Calculated properties

When YHf2Pt2 (I4/mmm, no. 139) is calculated with DFT-r2SCAN, the cell volume (Z = 2) is 222.8 Å³ and the volume per atom is 22.28 Å³.

We ran GAM on Cr2In (I4/mmm) and found that its cell volume (Z = 2) is 87.70 Å³.

We ran MACE-MPA-0 (machine-learned potential) on ordered KBr0.75Cl0.25 (Im-3m, no. 229) and found that its volume of the unit cell (16 atoms) is 509.6 Å³ and its volume per atom is 31.85 Å³.

We ran DFT-PBE on In4AlAs5 (Cm, no. 8) and found that its unit cell volume is 562.0 Å³ and its number of formula units Z is 2.

We ran rev-vdW-DF2 on AlB5N4P2 (Cm, no. 8) and found that its unit cell volume (Z = 2) is 303.2 Å³.

We ran PET-OMat-S (machine-learned potential) on Mg2CoSn (P63/mmc) and found that its unit cell volume (Z = 2) is 147.1 Å³.

We ran MACE-MPA-0 (machine-learned potential) on Mo6SnPb (Pm-3, no. 200) and found that its unit cell volume is 134.6 Å³ and its number of atoms in the cell is 8.

When V3PtRh4 (Amm2) is calculated with MACE-MPA-0 (machine-learned potential), the volume of the unit cell (16 atoms) is 224.0 Å³.

When BaLaFeBiO6 (Cm, no. 8) is calculated with DFT-PBEsol, the conventional cell volume (20 atoms) is 280.5 Å³.

When Ir2SbAsS2 (R3) is calculated with r²SCAN+rVV10, the unit cell volume (hexagonal axes) is 1251 Å³, the number of formula units Z is 12 and the volume per atom is 17.38 Å³.

When Sr5Zn4Al (P4/mmm, no. 123) is calculated with DFT-r2SCAN, the volume of the conventional unit cell is 296.4 Å³ and the number of atoms in the cell is 10.

We ran DFT-r2SCAN on NaCaBe2(BO3)2F (Cc) and found that its cell volume is 524.2 Å³ and its number of atoms in the cell is 52.

When Hf2PdSb3 (P-4m2, no. 115) is calculated with MACE-MPA-0 (machine-learned potential), the volume of the unit cell is 131.0 Å³, the number of formula units Z is 1 and the volume per atom is 21.84 Å³.

We ran DFT-r2SCAN on Sc4MgRh (F-43m, no. 216) and found that its unit cell volume (Z = 16) is 2129 Å³ and its volume per atom is 22.18 Å³.

When B5PSe2S2 (P3m1, no. 156) is calculated with r²SCAN+rVV10, the volume of the unit cell (Z = 1) is 142.7 Å³.

We ran DFT-r2SCAN on Mg4Rh3Zn (I4/mmm, no. 139) and found that its volume of the conventional unit cell (16 atoms) is 241.3 Å³.

We ran DFT-PBEsol on Na2O (Pn-3m, no. 224) and found that its unit-cell volume is 125.4 Å³ and its number of atoms in the cell is 6.

We ran DFT-r2SCAN on CaNi2CuIn2 (P6/mmm, no. 191) and found that its unit cell volume (Z = 3) is 319.5 Å³.

We ran DFT-PBE on AgVO3 (C2/m, no. 12) and found that its volume of the conventional unit cell (Z = 8) is 2368 Å³.

When ZrMoGe (Pnma) is calculated with DFT-r2SCAN, the unit cell volume is 209.5 Å³ and the number of atoms in the cell is 12.

When Ga4NP2As (P3m1, no. 156) is calculated with DFT-PBEsol, the unit cell volume (8 atoms) is 147.5 Å³.

When C14H15N3 (P-1) is calculated with r²SCAN+rVV10, the unit cell volume (Z = 2) is 573.4 Å³ and the volume per atom is 8.960 Å³.

We ran DFT-r2SCAN on Sc2InGaSe6 (P-3m1, no. 164) and found that its unit cell volume (10 atoms) is 261.0 Å³ and its volume per atom is 26.10 Å³.

We ran optB88-vdW on GaAlBi2 (I-42d, no. 122) and found that its conventional cell volume is 539.1 Å³ and its number of formula units Z is 4.

When BaGe2Te3 (P-3m1, no. 164) is calculated with DFT-HSE06, the unit cell volume is 380.8 Å³, the number of formula units Z is 2 and the volume per atom is 31.73 Å³.

We ran DFT-r2SCAN on RhPt4 (R-3m) and found that its unit cell volume (hexagonal axes) is 224.9 Å³ and its number of atoms in the cell is 15.

When cubic Laves phase HfZn2 is calculated with DFT-PBEsol, the cell volume is 378.1 Å³ and the number of formula units Z is 8.

We ran r²SCAN+rVV10 on C6H6N2O (P21/c, no. 14) and found that its unit-cell volume (Z = 4) is 550.2 Å³.

When AuGaHfO3 (P21/c, no. 14) is calculated with DFT-r2SCAN, the volume of the unit cell (24 atoms) is 319.9 Å³ and the volume per atom is 13.33 Å³.

We ran rev-vdW-DF2 on Zr3S2SeTe3 (R3, no. 146) and found that its unit cell volume (hexagonal axes) is 722.9 Å³ and its number of atoms in the cell is 27.

We ran AM05 on CsLuS2 (P63/mmc, no. 194) and found that its volume of the conventional unit cell (8 atoms) is 217.4 Å³ and its volume per atom is 27.17 Å³.

We ran DFT-PBE on BaAu (Pm-3m, no. 221) and found that its conventional cell volume (Z = 1) is 64.92 Å³.